Simulation summary

r2SCAN+rVV10 with HSE06 band edges predicts that the point defect Va_H in C7H7LiO4 (P21/c) (atomic position 4e: 0.29, 0.58, 0.42) has a (0/-) charge transition level above the VBM of 1.74 eV and a (0/-) charge transition level below the CBM of 2.53 eV.
HSE06 hybrid DFT gives interstitial Sb in ZnSiSb2 (I-42d) a (+/0) charge transition level above the VBM of 0.35 eV, a (+/0) charge transition level below the CBM of 0.83 eV, a (0/-) charge transition level above the VBM of 0.56 eV and a (0/-) charge transition level below the CBM of 0.62 eV.
r2SCAN meta-GGA gives the C_O–Cu_i center in low quartz (silica) (remark: the host may rearrange around C_O–Cu_i(-3); C_O–Cu_i(-3) may not be converged) a (-/3-) charge transition level above the VBM of 6.51 eV.
r2SCAN with HSE06 band edges predicts that the point defect Va_O in B2 Ca1 O6 Si1 (R-3) has a (2+/0) charge transition level above the VBM of 4.18 eV, a (2+/0) charge transition level below the CBM of 3.67 eV, a (0/-) charge transition level above the VBM of 6.47 eV, a (0/-) charge transition level below the CBM of 1.38 eV, a (-/2-) charge transition level above the VBM of 7.35 eV and a (-/2-) charge transition level below the CBM of 0.50 eV.
HSE06 hybrid DFT gives the point defect W_Ta in barium cadmium tantalate (Ba3CdTa2O9) (P-3m1) a (+/0) charge transition level above the VBM of 3.74 eV, a (+/0) charge transition level below the CBM of 1.35 eV, a (0/-) charge transition level above the VBM of 4.20 eV, a (0/-) charge transition level below the CBM of 0.89 eV, a (-/2-) charge transition level above the VBM of 4.59 eV and a (-/2-) charge transition level below the CBM of 0.51 eV.
r2SCAN with HSE06 band edges gives the point defect Cr_Pt in Ge2 In6 O9 Pt1 (Fm-3m) a (+/0) charge transition level above the VBM of 0.70 eV, a (+/0) charge transition level below the CBM of 1.85 eV, a (0/-) charge transition level above the VBM of 0.90 eV and a (0/-) charge transition level below the CBM of 1.65 eV.
HSE06 hybrid DFT gives interstitial H in NaPrTe2 (Fd-3m) (remark: 4f levels left out) a (+/-) charge transition level above the VBM of 0.88 eV and a (+/-) charge transition level below the CBM of 0.75 eV.
HSE06 hybrid DFT predicts that the F_O–Zr_Hf center in hafnium oxide (HfO2) (Pca21) (remark: some electrons of F_O–Zr_Hf(-3) may be the host's own) has a (0/3-) charge transition level above the VBM of 5.37 eV and a (0/3-) charge transition level below the CBM of 0.71 eV.
HSE06 hybrid DFT gives the point defect Va_O in CaTi2O4-type magnesium aluminate (crystallographic site 8f, atomic coordinates (0, 0.27, 0.61)) (remark: further charges may be stable) a (2+/+) charge transition level above the VBM of 3.48 eV, a (2+/+) charge transition level below the CBM of 3.64 eV, a (+/0) charge transition level above the VBM of 3.86 eV and a (+/0) charge transition level below the CBM of 3.26 eV.
HSE06 hybrid DFT gives the Va_O–Va_O center in A-lanthanum oxide a (0/-) charge transition level above the VBM of 4.83 eV and a (0/-) charge transition level below the CBM of 0.48 eV.
DD-RSH-CAM gives the point defect Va_Te in Hg1 Te4 Zn3 (Pmn21) (Wyckoff position 2a (0, 0.16, 0.39)) a (2+/0) charge transition level above the VBM of 0.47 eV, a (2+/0) charge transition level below the CBM of 1.58 eV, a (0/2-) charge transition level above the VBM of 1.66 eV and a (0/2-) charge transition level below the CBM of 0.38 eV.
DD-RSH-CAM gives the point defect H_i in Hg1 Na2 O2 (I4/mmm) (remark: further charges may be stable) a (+/0) charge transition level above the VBM of 3.59 eV, a (+/0) charge transition level below the CBM of 1.01 eV, a (0/-) charge transition level above the VBM of 4.01 eV and a (0/-) charge transition level below the CBM of 0.59 eV.
HSE06 hybrid DFT gives the point defect Al_Hf in barium hexafluorohafnate (BaHfF6) (Cmme) (remark: further charges may be stable) a (0/-) charge transition level above the VBM of 1.74 eV and a (0/-) charge transition level below the CBM of 7.78 eV.
HSE06 hybrid DFT gives the point defect Se_As in As2 Ru3 Ti2 (R3m) (Wyckoff position 3a (0, 0, 0.74)) (remark: further charges may be stable) a (+/0) charge transition level above the VBM of 0.89 eV and a (+/0) charge transition level below the CBM of 0.00 eV.
HSE06 hybrid DFT predicts that the point defect F_O in molybdenum trioxide (MoO3) (Pna21) (Wyckoff position 4a (0.2, 0.29, 0.46)) (remark: further charges may be stable) has a (+/0) charge transition level above the VBM of 2.76 eV and a (+/0) charge transition level below the CBM of 0.31 eV.
r2SCAN+rVV10 with HSE06 band edges gives F on Se's site in Y2Se3 (Fddd) (site 32h at 0.12 0.37 0.21) a (+/0) charge transition level above the VBM of 2.05 eV and a (+/0) charge transition level below the CBM of 0.03 eV.